[DFT-PBEsol] rhombohedral SrPdZn2 (R3m): lowest zone-centre optic mode frequency (negative when imaginary) = 68.33 1/cm, ab-plane electron-phonon resistivity at 300 K = 12.73 μΩ·cm, c-axis ρ_e-ph at 300 K = 43.26 μΩ·cm, EPC constant λ = 0.465, mean free path of electrons at 300 K = 7.676 nm
[HSE06 + spin-orbit coupling] orthorhombic Na3POS3 (Cmc21), hole carriers (remark: The holes are so heavy that they may hop rather than move in bands, which the calculation assumes): thermopower at 600 K for a doping level of 1e+18 cm⁻³ = 786 μV/K, thermopower at 600 K for a doping level of 1e+19 cm⁻³ = 588 μV/K, thermopower at 600 K for a doping level of 1e+20 cm⁻³ = 390 μV/K, thermopower at 600 K for a doping level of 1e+21 cm⁻³ = 195 μV/K
[rev-vdW-DF2] wolframite-type MgWO4 (P2/c): elastic constant C33 = 278 GPa, elastic constant C44 = 75.1 GPa, elastic constant C66 = 44.5 GPa
[r2SCAN with HSE06 band edges] gudmundite (FeSbS), Br_S: emission bandwidth at 300 K for hole capture by a center of charge 0 = 0.22 eV
[r2SCAN+rVV10] cubic IrCoCuAl (F-43m): magnetic moment per atom = 0.36 μ_B/atom
[DFT-r2SCAN] Te substituting for Si at the NiSi2(110)/Si(110) interface, 1.59×10¹⁴ per cm² (remark: an idealized interface; this method failed its lab check): energy of the substitutional solute deep inside the Si region, relative to the primary interface site = 1.14 eV, relative energy when substituting for Si in the 5th Si atomic layer (main interface site = 0) = 1.04 eV, site energy when replacing a host atom in the third silicon atomic layer, with the main interface site taken as zero = 0.84 eV, energy at the substitutional site in the second Si atomic layer relative to the main interface site = 0.15 eV, relative energy when substituting for Si in the first Si atomic layer (main interface site = 0) = 0.00 eV, relative energy when substituting for Si in the first NiSi2 atomic layer (main interface site = 0) = 0.15 eV
[HSE06 + spin-orbit coupling] orthorhombic Cs3AuGe4 (Pmmn): ratio of electrical conductivity to relaxation time at 600 K without doping = 8.2e-05 ×10¹⁸ per Ω m s, ratio of electrical conductivity to relaxation time at 900 K without doping = 0.0079 ×10¹⁸ per Ω m s
[r2SCAN+rVV10] MgInAlS4 (P4122): bulk modulus K = 85 GPa
[DFT-r2SCAN] trigonal LiYbCu2P2 (P-3m1): a-axis length = 3.953 angstrom, lattice parameter c = 6.533 angstrom
[DFT-HSE06] TlAg2AsO4 (I-42m): calculated lowest direct bandgap = 3.23 eV, calculated energy gap including spin-orbit interaction = 2.94 eV, calculated direct band gap with SOC = 3.13 eV
[DFT-r2SCAN] Pt4SnSb3 (Pmm2): CIELAB lightness L* = 85, colour coordinate b* = 6, chroma C* = 6
[DFT-HSE06] tetragonal IrPt4 (I4/m): bulk modulus K = 300 GPa
[DFT-HSE06] orthorhombic ZrSn2O6 (Pbcn): calculated lowest direct bandgap = 4.33 eV
[DFT-r2SCAN] Sc2HfP (Cmcm) (remark: metallic, and in good metals electrons carry most of the heat): Pugh ratio (K/G) = 1.52, longitudinal sound velocity v_L = 5.39 km s⁻¹, transverse speed of sound = 3.19 km s⁻¹, mean sound speed = 3.54 km s⁻¹, Debye characteristic temperature = 390 K, minimum lattice thermal conductivity = 0.90 W m-1 K-1
[DFT-r2SCAN] monoclinic HfAu6Al (C2/m): total DOS at the Fermi energy calculated with SOC = 0.21 per eV per atom
[DFT-r2SCAN] orthorhombic Sr2ZnO3 (Pnma): r.m.s. amplitude of vibration of strontium parallel to the a axis at 298 K = 0.082 angstrom, square root of the b-axis mean-square displacement of Sr at 298 K = 0.073 angstrom, square root of the c-axis mean-square displacement (MSD) of Sr at 298 K = 0.080 angstrom, r.m.s. amplitude of vibration of zinc parallel to the a axis at 298 K = 0.074 angstrom, square root of the b-axis mean-square displacement of Zn at 298 K = 0.079 angstrom, square root of the c-axis mean-square displacement (MSD) of Zn at 298 K = 0.083 angstrom
[r2SCAN+rVV10 with HSE06 band edges] Pm-3m Ti3AlC(110) on F-43m BAs(110) (remark: this method failed a lab check: a barrier's change between two metals on one substrate): electron Schottky barrier = 0.974 eV, hole Schottky barrier = 0.780 eV
[r2SCAN with HSE06 band edges] bodieite (Bi2(SO4)(TeO3)2), V_Te, in the growth that favours it most (remark: further charges may be stable): formation energy with the Fermi level at midgap = 3.15 eV
[DFT-r2SCAN] CaMgAuAl (Amm2): formation energy = -0.57 eV per atom
[r2SCAN+rVV10] In0.36Al0.26Ga0.24Sn0.14O1.57 glass (remark: a learned potential made the glass): mass density = 5.64 g/cm^3
[r2SCAN+rVV10] AuTeO4 (Cmmm): free-carrier plasma frequency = 2.56 eV, rms electron group velocity at E_F = 3.13 ×10⁵ m/s, ρ_0 × λ = 25.3 ×10⁻¹⁶ Ω m², minimum plasma frequency = 1.56 eV, maximum plasma frequency = 3.42 eV, ρ_0λ along the best axis = 14.7 ×10⁻¹⁶ Ω m²
[r2SCAN+rVV10] monoclinic C9H11FN2O5 (P21): m*_DOS (electrons) = 6.2 mₑ, conduction-band effective DOS at 300 K = 3.9e+20 cm⁻³, splitting between the lowest and second-lowest conduction bands = 0.18 eV, m_h* = 14 mₑ, valence band DOS mass = 12 mₑ, effective density of states in the valence band at 300 K = 1e+21 cm⁻³
[DFT (LDA)] trigonal Zr6SnBi2 (P31m), V_Zr⁰ (4-fold site), 27-atom cell: average DOS within approximately ±0.4 eV of the Fermi level = 0.741 states/eV per atom
[r2SCAN+U] rhombohedral Ca3NiTiO6 (R-3c): d_NN(Ti–O) = 1.95 angstrom, d_NN(Ni–O) = 2.16 angstrom, d_NN(Ca–O) = 2.31 angstrom
[r2SCAN + spin-orbit coupling] CoP3 skutterudite, hole carriers (remark: The undoped crystal's own electrons and holes change the coefficient by 10 μV/K or more up to 10¹⁹ per cm³ at 300 K, up to 10¹⁹ at 600 K and up to 10²⁰ at 900 K, and the second set's often at heavier doping and lower temperature too. Those values hang on the overlap, and on giving electrons and holes the same relaxation time. r2SCAN can close a real gap. HSE06 gives these bands a gap of 0.17 eV): thermopower at 900 K for a doping level of 1e+18 cm⁻³ = 12 μV/K, thermopower at 900 K for a doping level of 1e+19 cm⁻³ = 18 μV/K, thermopower at 900 K for a doping level of 1e+20 cm⁻³ = 56 μV/K
[DFT-r2SCAN] CoTeI (Pmmn), sheet, 2 layers: electron work function = 5.24 eV
[r2SCAN+rVV10] tetragonal KAlTe2 (I4/mcm): ΔE_hull = 0.0 meV/atom, cohesion energy = 3.37 eV per atom, ρ = 4.21 g/cm^3, spin-orbit-corrected formation energy per atom = -0.945 eV per atom
[r2SCAN+rVV10] monoclinic ordered Rb0.5Na0.5TlBr2 (P2/m): hole effective mass at 7° from the c* axis = 0.80 mₑ, hole effective mass at 7° from the a axis = 2.1 mₑ, b-axis hole mass m_h,b = 2.2 mₑ
[r2SCAN+rVV10] tetragonal ordered Ba0.2Sr0.8Te (I4/mmm): avg. on-site spring constant k of Ba = 79 N/m, avg. on-site spring constant k of Sr = 57 N/m, avg. on-site spring constant k of Te = 64 N/m
[DFT-r2SCAN] orthorhombic LiCoN (Pmma): saturation magnetic polarisation J_s = 0.00 T, absolute spin polarisation at the Fermi level = 0.00 %, energy gain of the FM state over the most stable alternative spin configuration = -239 meV per magnetic atom
[DFT-HSE06] trigonal PbAs2O6 (P-31m), V_O (remark: further charges may be stable): E(+2/0) - E_VBM = 2.23 eV, E_CBM - E(+2/0) = 1.63 eV, E(0/-2) - E_VBM = 2.50 eV, E_CBM - E(0/-2) = 1.36 eV
[DFT-r2SCAN] rhombohedral Mg2Pt3Ga (R-3m): modulus of rigidity (G) = 68.2 GPa, Young's modulus = 178 GPa, lateral contraction ratio ν = 0.31, ρ = 11.7 g/cm^3, bulk modulus of elasticity = 154 GPa, universal anisotropy factor A_U = 0.91